[PBEsol, with the gap widened to HSE06's] zinc-blende gallium mononitride (F-43m, No. 216): electronic part of the relative permittivity after widening the bandgap to that of HSE06 = 5.1, static dielectric constant with the band gap corrected to the HSE06 value = 9.5
[PBEsol, with the gap widened to HSE06's] ordered BaSn2Te2.5Se0.5 (P-3m1, No. 164), carriers: both: electronic part of the relative permittivity after widening the bandgap to that of HSE06 = 18.0, static dielectric constant with the band gap corrected to the HSE06 value = 651.1
[PBEsol, with the gap widened to HSE06's] Hg2ZnS3 (Cmc21, No. 36): electronic part of the relative permittivity after widening the bandgap to that of HSE06 = 6.9, static dielectric constant with the band gap corrected to the HSE06 value = 14.5
[PBEsol, with the gap widened to HSE06's] ordered W0.5Mo0.5TeSe (P-6m2, No. 187), carriers: holes: electronic part of the relative permittivity after widening the bandgap to that of HSE06 = 14.1, static dielectric constant with the band gap corrected to the HSE06 value = 14.9